Computed values

We ran derived from the filling of voids (a learned potential's choice of filling) on CrO2 (C2/m) (element: Li) and found that its interstitial lithium storage capacity is 63 mAh/g.

When calcium iron niobium oxide (Ca$_{2}$FeNbO$_{6}$) (R3) (element: Li) is calculated with derived from the filling of voids (a learned potential's choice of filling), the interstitial lithium storage capacity is 81 mAh/g.